Compound; Space group; Functional; Remark; Result
Ga3Pt8Y3; Pm-3m; r²SCAN; -; "unit-cell volume 266.1 Å³; number of atoms in the cell 14; volume per atom 19.01 Å³"
As2B3GaN2; P3m1; rev-vdW-DF2; -; "unit-cell volume 104.0 Å³; number of formula units Z 1"
BaS6W2; C2/m; HISS+SOC; -; unit-cell volume (18 atoms) 448.8 Å³
Co3Pt2Rh; P2/m; r²SCAN; -; unit-cell volume (6 atoms) 79.52 Å³
AlBa2Mg3; R-3m; PBEsol; -; unit-cell volume (hexagonal axes, Z = 3) 543.1 Å³
AgCuPO4; P21/c; r2SCAN+rVV10; -; "unit-cell volume 319.2 Å³; number of atoms in the cell 28"
MnNNb; I41md; PET-OMat-S (machine-learned potential); doubtful: it relaxed to a cell whose proportions differ from the given one's by over 8%; "unit-cell volume 150.8 Å³; number of atoms in the cell 12"
Ti8PdSi2Bi4; I-42m; r²SCAN; -; "unit-cell volume 562.2 Å³; number of atoms in the cell 30; volume per atom 18.74 Å³"
Re3W; P4/mmm; PBEsol; -; unit-cell volume (4 atoms) 59.65 Å³
NbRuIr2; P4/mmm; LDA; -; "unit-cell volume 56.99 Å³; number of atoms in the cell 4"
Fe4GaTi5; P4/mmm; r²SCAN; -; "unit-cell volume 139.3 Å³; number of formula units Z 1"
Co2GaLa6; Immm; r²SCAN; -; "unit-cell volume 1014 Å³; number of atoms in the cell 36"
In3Sn; Pm-3m; r²SCAN; -; "unit-cell volume 106.0 Å³; number of formula units Z 1"
Sc3Te4; C2/m; PBEsol; -; "unit-cell volume (14 atoms) 385.8 Å³; volume per atom 27.55 Å³"
PbSn2; P2; PBE+D3; -; "unit-cell volume (12 atoms) 361.8 Å³; volume per atom 30.15 Å³"
Ag5IO6 (pentasilver orthoperiodate); R-3c; revPBE; -; unit-cell volume (hexagonal axes, Z = 6) 1071 Å³
B2CFe2Y2; C2/m; r²SCAN; -; "unit-cell volume 186.9 Å³; number of formula units Z 2; volume per atom 13.35 Å³"
CaIn2SnCl6; R3; r2SCAN+rVV10; -; "unit-cell volume (hexagonal axes) 882.9 Å³; number of atoms in the cell 30; volume per atom 29.43 Å³"
In4La3Sc; I4mm; PBEsol; -; "unit-cell volume 439.8 Å³; number of formula units Z 2; volume per atom 27.49 Å³"
LaYTiO5; P4/mmm; r²SCAN; -; "unit-cell volume 261.3 Å³; number of atoms in the cell 16"
rock-salt BaTe; Fm-3m; r2SCAN+rVV10; -; "unit-cell volume 345.3 Å³; number of formula units Z 4; volume per atom 43.16 Å³"
L12 YPt3; Pm-3m; PBEsol; -; unit-cell volume (Z = 1) 67.04 Å³
ThFeAl4; Cmcm; r²SCAN; -; "unit-cell volume 437.5 Å³; number of atoms in the cell 24"
BiO2 (dibismuth tetroxide); C2/c; MACE-MPA-0 (machine-learned potential); -; "unit-cell volume 360.9 Å³; number of atoms in the cell 24"
hcp rhenium; -; PBEsol; -; unit-cell volume (2 atoms) 29.11 Å³
AgCa; P4/mmm; PBEsol; -; "unit-cell volume 48.13 Å³; number of atoms in the cell 2; volume per atom 24.07 Å³"
rhombohedral lanthanum gallium oxide; -; revPBE; -; "unit-cell volume (hexagonal axes) 372.4 Å³; number of formula units Z 6"
CrNiW; Imma; r²SCAN; -; "unit-cell volume 148.5 Å³; number of atoms in the cell 12; volume per atom 12.38 Å³"
CGe2Si3; Imm2; r²SCAN; -; "unit-cell volume (Z = 2) 203.2 Å³; volume per atom 16.94 Å³"
NaLi2CuTiSe4; P-42m; PET-OMat-S (machine-learned potential); -; unit-cell volume (9 atoms) 226.0 Å³
In2O6SnZn; R-3; PET-OMat-S+D3(BJ) (machine-learned potential); -; "unit-cell volume (hexagonal axes) 379.0 Å³; number of formula units Z 3; volume per atom 12.63 Å³"
In2Te3; Imm2; vdW-DF-C09; -; "unit-cell volume 350.4 Å³; number of formula units Z 2"